First-principles data

Compound, Symmetry, Case, Functional, Remark, Result, experiment
SrSbAsO6, P312, -, DFT-PBEsol, -, K_0 108 GPa, -
Ru6CoNi3, P4mm, -, DFT-PBEsol, -, atomic volume 12.2 Å^3/atom, -
Ga4Cu2Hf3, C2/m, -, DFT-r2SCAN, -, bulk resistivity times mean free path along the axis where the product is largest 24.4 ×10⁻¹⁶ Ω m², -
Mg3Au2, I4/mmm, -, DFT-r2SCAN, -, interband ε_2 at 3 eV 4.5; interband ε_2 at 5 eV 2.7, -
rock-salt ZrB, Fm-3m, NM calculation, DFT-r2SCAN, -, ρ_calc 5.72 g/cm^3; crystal binding energy relative to isolated atoms 6.37 eV/atom; density of states at the Fermi energy 0.551 per eV per atom, "ZrB (NaCl type, Fm-3m): density 6.5 g/cm³"
GaTa, Cmcm, -, DFT-r2SCAN, -, density of states at the Fermi energy 0.21 per eV per atom, -
Fm-3m LaTe(100) on P-4m2 AlGaAs2(001) [zincblende (100)], -, -, r2SCAN+rVV10, this method failed a lab check: work of separation, work per unit area to separate the interface into two free surfaces 1.06 J m-2, -
LaSe/c-BN(001) metal-semiconductor junction, -, -, r2SCAN with HSE06 band edges, this method failed its lab check, φ_Bn 3.43 eV; φ_Bp 2.35 eV, -
LiFe2F6, P42/mnm, -, r2SCAN+U, -, hull distance 14 meV per atom; ρ_calc 3.89 g/cm^3, -
SnIn3Au3Co, Pmm2, FM, optPBE-vdW, -, D(E) averaged from about 0.4 eV below to about 0.4 eV above E_F 0.547 states/eV per atom; spin polarisation of the electronic states near the Fermi level -22.88 %; maximum local spin moment 0.690 μB, -
CrTl2O4, Pnma, -, r2SCAN + SOC, -, spin splitting ΔE_VB 0.00 meV; valence-band linear Rashba/Dresselhaus spin-splitting coefficient 0.00 eV Å; conduction-band spin splitting 0.00 meV; conduction-band spin-splitting coefficient α 0.00 eV Å, -
CaBa2B6O12, R-3, -, r2SCAN shifted to the HSE06 gap, -, refractive index in the long-wavelength limit 1.65; electronic contribution to the dielectric constant 2.71; refractive index at 589 nm 1.66; long-wavelength Δn 0.084; birefringence (λ = 589 nm) 0.087; Abbe number (ν_d) 69, -
HfK2O3, Immm, -, "RPA on RPBE's orbitals, for r2SCAN+rVV10's lowest face", -, E_surf (RPA) 0.27 J m-2, -
(Mn0.75Cr0.25)2B, I4/mcm, random substitutional alloy, DFT-r2SCAN, -, atomic volume 9.4 Å^3/atom, -
VRh, P2/m, +1% biaxial strain in the (001) plane, DFT-PBEsol, without LO-TO splitting, highest Γ-point phonon frequency 295 cm⁻¹, -
Y3La, P-6m2, -, DFT-r2SCAN, -, volume magnetization μ_0M 0.034 T; spin polarization at E_F -4 %, -